We ran r2SCAN on alpha-KHF2 (I4/mcm) and found that its cell volume (Z = 4) is 210.9 Å³ and its volume per atom is 13.18 Å³.
When barium iridium rhodium oxide (BaIrRhO6) (P312) is calculated with HISS, the cell volume is 131.7 Å³ and the number of atoms in the cell is 9.
When zinc tin telluride (Zn3SnTe4) (P4/mmm) is calculated with r2SCAN, the cell volume is 205.8 Å³ and the number of atoms in the cell is 8.
When SnPtTe4 (P2/m) is calculated with PBEsol, the cell volume (Z = 1) is 161.6 Å³.
When cadmium phosphide (CdP4) (P2_1/c) is calculated with r2SCAN, the cell volume (Z = 2) is 206.9 Å³.
We ran r2SCAN on HfZrPb intermetallic (P4/nmm) and found that its cell volume (6 atoms) is 140.8 Å³ and its volume per atom is 23.46 Å³.
We ran PBEsol on lead tin telluride (Pb4SnTe5) (I4/mmm) and found that its cell volume is 660.0 Å³, its number of atoms in the cell is 20 and its volume per atom is 33.00 Å³.
When Ga4SbAs3 (Cmc2_1) is calculated with PET-OMat-S+D3(BJ) (machine-learned potential), the cell volume is 779.0 Å³ and the number of formula units Z is 4.
We ran r2SCAN+rVV10 on Cs3Na3PbBr8 (R-3m) and found that its cell volume (hexagonal axes, 45 atoms) is 1644 Å³.
When CaSnS3 (Pnma) is calculated with r2SCAN, the cell volume (Z = 4) is 447.7 Å³.
We ran B1WC on tantalum phosphide (TaP) (I4_1md) and found that its cell volume (Z = 4) is 122.8 Å³ and its volume per atom is 15.35 Å³.
We ran BEEF-vdW on B2 TiRu and found that its cell volume is 29.40 Å³ and its number of formula units Z is 1.
We ran EAM (force field) on D022 TaAl3 and found that its cell volume (8 atoms) is 134.7 Å³.
We ran PBEsol on CdAl2 (Immm) and found that its cell volume (Z = 2) is 109.9 Å³ and its volume per atom is 18.32 Å³.
When Mn2Te3O8 (C2/c) is calculated with r2SCAN, the cell volume (52 atoms) is 815.4 Å³.
We ran PBE on ordered Hf0.5Zr0.5O2 (Pmmn) and found that its cell volume is 135.5 Å³, its number of atoms in the cell is 12 and its volume per atom is 11.29 Å³.